DFT results

V6MoFe in P4/mmm, no. 123 by r²SCAN => energy above hull (E_hull) 32 meV/atom, cohesive energy 4.84 eV/atom, density of states at the Fermi energy 0.99 per eV per atom, Sommerfeld constant without mass enhancement 18.64 mJ/(mol K²), density 7.18 g/cm³
ScIrAl5 in P4/mmm, no. 123 by r²SCAN => energy above hull (E_hull) 7 meV/atom, cohesive energy 4.85 eV/atom, density of states at the Fermi energy 0.27 per eV per atom, Sommerfeld constant without mass enhancement 4.48 mJ/(mol K²), density 5.19 g/cm³, formation enthalpy with spin-orbit coupling -0.683 eV/atom
Mg4Pd2Sn5 in P2/m by r²SCAN => energy above hull (E_hull) 81 meV/atom, cohesive energy 3.14 eV/atom, density of states at the Fermi energy 0.37 per eV per atom, Sommerfeld constant without mass enhancement 9.5 mJ/(mol K²), density 6.34 g/cm³, formation enthalpy with spin-orbit coupling -0.288 eV/atom
Ti4NiIr in P4/mmm, no. 123 by r²SCAN => energy above hull (E_hull) 22 meV/atom, cohesive energy 5.61 eV/atom, density of states at the Fermi energy 0.57 per eV per atom, Sommerfeld constant without mass enhancement 8.04 mJ/(mol K²), density 8.23 g/cm³, formation enthalpy with spin-orbit coupling -0.518 eV/atom
EuPdIn2 in Cmcm, no. 63 by r²SCAN => energy above hull (E_hull) 0.0 meV/atom, cohesive energy 3.49 eV/atom, density of states at the Fermi energy 0.59 per eV per atom, Sommerfeld constant without mass enhancement 5.56 mJ/(mol K²), density 8.59 g/cm³
MgPd12Ga3 in P4/mmm, no. 123 by r²SCAN => energy above hull (E_hull) 51 meV/atom, cohesive energy 4.16 eV/atom, density of states at the Fermi energy 0.85 per eV per atom, Sommerfeld constant without mass enhancement 32.2 mJ/(mol K²), density 10.6 g/cm³
Eu3Pt7B2 in R-3m, no. 166 by r²SCAN => energy above hull (E_hull) 0.0 meV/atom, cohesive energy 5.82 eV/atom, density of states at the Fermi energy 0.56 per eV per atom, Sommerfeld constant without mass enhancement 15.7 mJ/(mol K²), density 14.99 g/cm³, formation enthalpy with spin-orbit coupling -0.907 eV/atom
La2CuSn6 in Amm2, no. 38 by r²SCAN => energy above hull (E_hull) 0.0 meV/atom, cohesive energy 4.01 eV/atom, density of states at the Fermi energy 0.25 per eV per atom, Sommerfeld constant without mass enhancement 5.22 mJ/(mol K²), density 7.18 g/cm³, formation enthalpy with spin-orbit coupling -0.527 eV/atom